Tl$_2$HfF$_6$ (P$\bar{3}$m1)
functional: r2SCAN
enthalpy of formation: -3.2 eV/atom

CaCu$_2$O$_4$ (Pmna), CB electrons
functional: HSE06 + spin-orbit coupling
900 K Seebeck coefficient when doped to 1e+18 carriers per cubic centimeter: -816 μV/K
900 K Seebeck coefficient when doped to 1e+19 carriers per cubic centimeter: -618 μV/K
900 K Seebeck coefficient when doped to 1e+20 carriers per cubic centimeter: -419 μV/K
900 K Seebeck coefficient when doped to 1e+21 carriers per cubic centimeter: -223 μV/K

Al$_3$B$_2$As$_4$Sb (R3m)
functional: PBEsol
cell volume per atom: 20 Å³/atom

AgIn(SeO$_4$)$_2$ (C2/m), for T = 300 K
functional: r2SCAN
frequency at 50% cumulative lattice thermal conductivity: 50 1/cm
frequency at 90% cumulative lattice thermal conductivity: 203 1/cm

Bi$_4$Ta$_2$O$_{11}$ (P$\bar{1}$), native Ta interstitial (Ta$_\text{i}$)
functional: HSE06
(+3/+5) thermodynamic transition level above the valence band edge: 2.55 eV
(+3/+5) thermodynamic transition level below the conduction band edge: 1.51 eV
(+1/+3) thermodynamic transition level above the valence band edge: 3.18 eV
(+1/+3) thermodynamic transition level below the conduction band edge: 0.87 eV

Sr8RhZn2 (C2/m)
functional: r²SCAN+rVV10
number of 4d electrons per rhodium atom in filled states: 9.1
centroid of the occupied Rh 4d PDOS (E$_F$ = 0): -1.91 eV
number of 3d electrons per zinc atom in filled states: 10
centroid of the occupied Zn 3d PDOS (E$_F$ = 0): -7.41 eV

Ca$_3$MgZn$_3$ (P2$_1$/m)
functional: r2SCAN
magnesium electric field gradient (V$_{zz}$): -1.04 ×10²¹ V/m²
EFG asymmetry parameter η at the Mg site: 0.39
size of the Mg NMR quadrupolar coupling C$_Q$: 4.98 MHz
highest-frequency Mg NQR line: 1.45 MHz

CuSnAsS$_4$ (Imma)
functional: HSE06 + spin-orbit coupling
Seebeck coefficient S of the undoped material at 600 K: -224 μV/K
Seebeck coefficient S of the undoped material at 900 K: -160 μV/K

YAg(CO$_3$)$_2$ (C2/c), p-type conduction
functional: HSE06 + spin-orbit coupling
remark: The holes are so heavy that they may hop rather than move in bands, which the calculation assumes
900 K Seebeck coefficient when doped to 1e+18 carriers per cubic centimeter: 844 μV/K
900 K Seebeck coefficient when doped to 1e+19 carriers per cubic centimeter: 646 μV/K
900 K Seebeck coefficient when doped to 1e+20 carriers per cubic centimeter: 447 μV/K
900 K Seebeck coefficient when doped to 1e+21 carriers per cubic centimeter: 245 μV/K

trigonal Ho$_2$O$_2$Se(0001) grown on tetragonal CuAlSe$_2$(101)
functional: r²SCAN+rVV10 with HSE06 band edges
remark: 4f levels left out
valence band offset ΔE$_v$ (positive if lower in the substrate): -0.288 eV
conduction band offset ΔE$_c$ (positive if lower in the substrate): 0.365 eV

Bi$_4$Te$_5$S (R$\bar{3}$m)
functional: HSE06+D3
calculated smallest direct band-gap energy E$_g$,dir: 0.48 eV
mass density: 8.10 g/cm3
E$_{compound}$ − E$_{competing}$ phases: 1 meV/atom

Co$_2$PdPt$_3$ (P$\bar{3}$m1)
functional: r2SCAN
cell volume per atom: 14 Å³/atom

L12 MnNi$_3$ (Pm$\bar{3}$m), Mo on the Ni site (MoNi), on 1 of 24 sublattice sites
functional: MACE-MPA-0 (machine-learned potential)
substitution energy E$_{sub}$: 0.7 eV

α-NaFeO2-type KBiS$_2$(10$\bar{1}$4)/cubic InP(110) interface
functional: r²SCAN+rVV10
work of interfacial separation: 0.580 J m⁻²
shortest nearest-neighbor distance across the interface: 2.62 Å
interface dipole (ID): -1.51 eV

Cs$_3$As$_5$O$_9$ (P31m)
functional: r2SCAN
effective mass of electrons in the (001) plane: 0.50 m0
electron effective mass m$_e$* along the c direction: 1.4 m0

Sr$_8$Ir$_2$In (C2/m)
functional: r2SCAN
total spin magnetization with SOC: 0.93 μB per formula unit